Simulation summary

crystal	symmetry	case	theory	remark	calculated band gap [eV]	lab value
Ca3Zn2S5	Pnma	-	r2SCAN	-	2.62	-
Ga2BAlN3Sb	Pm	-	PBEsol	-	0.00	-
Mn2Fe4Ga2H	P4/mmm	-	HSE06	-	0.00	-
MnPd5As	P4/mmm	(001) in-plane biaxial strain of -3%	PBEsol	not the ground state	0.00	-
LaClAt2	R3m	(0001) in-plane biaxial strain of +3%	N12-SX	-	2.74	-
TiFeIrAl	F-43m	-	HSE06	-	1.62	-
TiVGe2Si2	F222	-	HSE06	-	0.00	-
Ta2O5	Pbam	-	WC	-	3.03	Ta2O5 (phase not stated): band gap 3.9 eV